* C₆H₂₀BGaO in P1̄: r²SCAN+rVV10 shifted to the HSE06 gap absorption threshold for vertical transitions at α = 1 μm⁻¹ 7.11 eV, computed absorption threshold measured from the band-gap energy 0.05 eV, absorption threshold for vertical transitions at α = 10 μm⁻¹ 7.45 eV, α_direct at λ = 589 nm 0.00 per μm, ideal PCE at 0.5 μm absorber thickness (direct transitions only) 0.0 %
* TbDyO2Se in P3m1: r²SCAN shifted to the HSE06 gap (remark: 4f levels left out) absorption threshold for vertical transitions at α = 1 μm⁻¹ 4.12 eV, computed absorption threshold measured from the band-gap energy 1.00 eV, absorption threshold for vertical transitions at α = 10 μm⁻¹ 4.82 eV, α_direct at λ = 589 nm 0.00 per μm, ideal PCE at 0.5 μm absorber thickness (direct transitions only) 0.1 %
* K₂Sn₃Cl₈ in C2/m: r²SCAN+rVV10 shifted to the HSE06 gap absorption threshold for vertical transitions at α = 1 μm⁻¹ 3.85 eV, computed absorption threshold measured from the band-gap energy 0.10 eV, absorption threshold for vertical transitions at α = 10 μm⁻¹ 4.19 eV, α_direct at λ = 589 nm 0.00 per μm, ideal PCE at 0.5 μm absorber thickness (direct transitions only) 0.2 %
* RbLiMgO₂ in C2/m: r²SCAN shifted to the HSE06 gap absorption threshold for vertical transitions at α = 1 μm⁻¹ 5.04 eV, computed absorption threshold measured from the band-gap energy 0.08 eV, absorption threshold for vertical transitions at α = 10 μm⁻¹ 5.83 eV, α_direct at λ = 589 nm 0.00 per μm, ideal PCE at 0.5 μm absorber thickness (direct transitions only) 0.0 %